* tetragonal Co2Ag3Al3 [P4/mmm, #123], under 10 GPa: PBEsol+DMFT coefficient of the T-linear term in the electronic heat capacity 17.184 mJ/(mol K²)
* monoclinic PbSi3O8 [P2/m, #10]: r²SCAN lowest optical-branch frequency at the BZ center (negative for an imaginary mode) 137.3 cm⁻¹, linear CTE α_avg (300 K) 4.648 10⁻⁶/K, Grüneisen parameter at room temperature 1.190, Cp (300 K) 192.2 J/(mol K), entropy S at T = 298.15 K 153.7 J/(mol K)
* monoclinic NbTe2 [C2/m]: r²SCAN+rVV10 vibrational entropy S_vib at T = 50 K 15.9 J/(mol K), vibrational entropy S_vib at T = 100 K 44.7 J/(mol K), vibrational entropy S_vib at T = 200 K 87.9 J/(mol K), vibrational entropy S_vib at T = 298 K 115.8 J/(mol K), vibrational entropy S_vib at T = 600 K 167.1 J/(mol K), vibrational entropy S_vib at T = 1000 K 204.9 J/(mol K)
* orthorhombic Y2Rh2Ir3B4 [Fmmm, #69]: r²SCAN E above hull 0.0 meV per atom, atomization energy per atom 6.78 eV atom⁻¹, density of states at the Fermi level 0.32 per eV per atom, bare electronic specific heat coefficient γ 8.2 mJ/(mol K²), ρ 11.08 g/cm³, SOC-corrected formation energy -0.839 eV atom⁻¹
* monoclinic TiAl5 (010) surface [C2/m, #12], 8.5 Å thick film: PBEsol+DMFT coefficient of the T-linear term in the electronic heat capacity 6.948 mJ/(mol K²)
* Cu2InBSe4 [I-42m]: r²SCAN, quasi-harmonic to first order, at constant pressure, with the electrons' part, if any r2SCAN isobaric heat capacity at room temperature 184.0 J/(mol K)
* orthorhombic Y3Ni3In [Cmcm, #63]: r²SCAN E above hull 53 meV per atom, atomization energy per atom 4.54 eV atom⁻¹, density of states at the Fermi level 0.74 per eV per atom, bare electronic specific heat coefficient γ 12.25 mJ/(mol K²), ρ 6.61 g/cm³
* orthorhombic Ti6WIr5 [Cmmm, #65]: r²SCAN E above hull 23 meV per atom, atomization energy per atom 6.80 eV atom⁻¹, density of states at the Fermi level 0.65 per eV per atom, bare electronic specific heat coefficient γ 18.4 mJ/(mol K²), ρ 13.26 g/cm³, SOC-corrected formation energy -0.820 eV atom⁻¹
* orthorhombic CaGeSe2 [Pmn21, #31]: r²SCAN+rVV10 CV,m at 50 K 39.6 J/(mol K), CV,m at 100 K 73.2 J/(mol K), CV,m at 200 K 91.6 J/(mol K), CV,m at 298 K 96.0 J/(mol K), CV,m at 600 K 98.8 J/(mol K), CV,m at 1000 K 99.6 J/(mol K)
* cubic ScCoCuSn [F-43m, #216]: PBEsol+DMFT coefficient of the T-linear term in the electronic heat capacity 11.028 mJ/(mol K²)
* orthorhombic PdAgAu14 [Amm2, #38]: r²SCAN E above hull 11 meV per atom, atomization energy per atom 3.46 eV atom⁻¹, density of states at the Fermi level 0.37 per eV per atom, bare electronic specific heat coefficient γ 14.1 mJ/(mol K²), ρ 17.77 g/cm³, SOC-corrected formation energy -0.029 eV atom⁻¹
* trigonal Fe9Al2Ge [P-3m1, #164]: PBEsol+DMFT coefficient of the T-linear term in the electronic heat capacity 321.5 mJ/(mol K²)